Q: What does DFT-r2SCAN give for Pd6SeSn2 (space group P-62m, #189)?
A: The energy above hull is 71 meV/atom, the cohesive energy is 4.15 eV/atom, the states at Fermi level is 0.28 per eV per atom, the unenhanced Sommerfeld coefficient is 5.85 mJ/(mol K²), the density is 10.55 g/cm³ and the formation energy with spin-orbit coupling is -0.409 eV/atom.

Task: estimate the DFT-r2SCAN result for C3NTi4 (space group Pm-3m, #221).
Answer: volume at 300 K 10.05 Å³/atom, density at 300 K 4.99 g/cm³, static bulk modulus 273 GPa, bulk modulus at 0 K 266 GPa, bulk modulus at 300 K 263 GPa and heat capacity at constant pressure at 300 K 139.2 J/(mol K)

Q: What does DFT-r2SCAN give for GaMnZr2 (space group P4/mmm, #123)?
A: The energy above hull is 142 meV/atom, the cohesive energy is 4.67 eV/atom, the states at Fermi level is 0.55 per eV per atom, the unenhanced Sommerfeld coefficient is 5.16 mJ/(mol K²) and the density is 6.74 g/cm³.

Q: What does r2SCAN+rVV10 give for amorphous O71.43Ta28.57 (remark: a learned potential made the glass)?
A: The vibrational entropy at 300 K is 2.43 k_B per atom and the zero-point energy is 72.0 meV/atom.

Task: estimate the DFT-PBEsol result for PtRuAl2 (space group Fm-3m).
Answer: lowest optical phonon at the zone centre (negative if imaginary) 176.3 cm⁻¹, mean linear thermal expansion coefficient at 300 K 8.794 10⁻⁶/K, mean Grüneisen parameter at 300 K 2.092, heat capacity at constant pressure at 300 K 91.48 J/(mol K) and entropy at 298.15 K 107.76 J/(mol K)

Q: What does PBEsol+DMFT give for CoN (space group F-43m, #216) ((110) plane strained biaxially by +2%)?
A: The electronic heat capacity coefficient γ is 5.290 mJ/(mol K²).

Task: estimate the DFT-r2SCAN result for FIrSe2 (space group C2/m, #12).
Answer: isochoric heat capacity (50 K) 22.0 J/(mol K), isochoric heat capacity (100 K) 53.6 J/(mol K), isochoric heat capacity (200 K) 82.0 J/(mol K), isochoric heat capacity (298 K) 90.8 J/(mol K), isochoric heat capacity (600 K) 97.6 J/(mol K) and isochoric heat capacity (1000 K) 98.8 J/(mol K)

Task: estimate the DFT-r2SCAN result for In12SbSn3 (space group P4/mmm, #123).
Answer: cohesive energy 2.51 eV/atom, states at Fermi level 0.45 per eV per atom, unenhanced Sommerfeld coefficient 17.0 mJ/(mol K²), density 7.16 g/cm³ and formation energy with spin-orbit coupling 0.057 eV/atom